DFT results

## Ba dissolved in Cu at 700 K
r²SCAN results
ΔG_seg at grain boundaries: -2.25 eV
lowest site segregation energy ΔE_seg: -2.83 eV
volume increase per atom of solute in solid solution: 25.4 Å³

## Cd in Cu at 550 K
r²SCAN results
ΔG_seg at grain boundaries: -0.513 eV
lowest site segregation energy ΔE_seg: -0.812 eV
volume increase per atom of solute in solid solution: 8.48 Å³

## O dissolved in Cu at 600 K
r²SCAN results
ΔG_seg at grain boundaries: -0.838 eV
lowest site segregation energy ΔE_seg: -1.21 eV
volume increase per atom of solute in solid solution: 11.5 Å³

## Tl dissolved in Rh at 500 K
r²SCAN results
ΔG_seg at grain boundaries: -0.795 eV
lowest site segregation energy ΔE_seg: -1.139 eV
volume increase per atom of solute in solid solution: 7.262 Å³

## Te dissolved in Ni at 800 K
r²SCAN results
ΔG_seg at grain boundaries: -0.852 eV
lowest site segregation energy ΔE_seg: -1.069 eV
volume increase per atom of solute in solid solution: 9.106 Å³

## Sb dissolved in Au at 600 K
r²SCAN results
ΔG_seg at grain boundaries: -0.408 eV
lowest site segregation energy ΔE_seg: -0.535 eV
volume increase per atom of solute in solid solution: 7.195 Å³

## Ti dissolved in Cu at 850 K
r²SCAN results
ΔG_seg at grain boundaries: -0.404 eV
lowest site segregation energy ΔE_seg: -0.527 eV
volume increase per atom of solute in solid solution: 5.16 Å³